Crystal, Space group, System, Method, Result
IrYZn, "P6̄2m, hexagonal", -, r²SCAN, distance to the convex hull 20 meV atom⁻¹; E_coh 4.97 eV per atom; DOS at the Fermi level 0.44 per eV per atom; bare Sommerfeld coefficient 3.15 mJ/(mol K²); calculated density 10.16 g/cm^3; formation energy per atom including spin-orbit coupling -0.706 eV per atom
Mg3PdCu2, P4/mmm, -, r²SCAN, distance to the convex hull 48 meV atom⁻¹; E_coh 3.12 eV per atom; DOS at the Fermi level 0.32 per eV per atom; bare Sommerfeld coefficient 4.56 mJ/(mol K²); calculated density 5.51 g/cm^3
L12 Co₃Ti, -, -, PBEsol+DMFT, Sommerfeld coefficient γ 25.100 mJ/(mol K²)
CoLaPSi, "P4/nmm, tetragonal", using the LaIrSiP cell parameters, PBEsol+DMFT, Sommerfeld coefficient γ 12.120 mJ/(mol K²)
MoSb₂Se, "P2₁/c, monoclinic", -, r²SCAN, distance to the convex hull 0.0 meV atom⁻¹; E_coh 3.63 eV per atom; DOS at the Fermi level 0.22 per eV per atom; bare Sommerfeld coefficient 2.04 mJ/(mol K²); calculated density 6.84 g/cm^3; formation energy per atom including spin-orbit coupling -0.312 eV per atom
Al₅Co₄V(101) slab, "P4/mmm, tetragonal", 8.3 Å slab, PBEsol+DMFT, Sommerfeld coefficient γ 60.69 mJ/(mol K²)
YNi2GeP, I4mm, -, PBEsol+DMFT, Sommerfeld coefficient γ 5.570 mJ/(mol K²)
AgO₄PZn, "P2₁/c, monoclinic", -, r²SCAN, lattice vibrational entropy at 50 K 22.4 J/(mol K); lattice vibrational entropy at 100 K 58.1 J/(mol K); lattice vibrational entropy at 200 K 116.2 J/(mol K); lattice vibrational entropy at 298 K 161.0 J/(mol K); lattice vibrational entropy at 600 K 259.7 J/(mol K); lattice vibrational entropy at 1000 K 342.3 J/(mol K)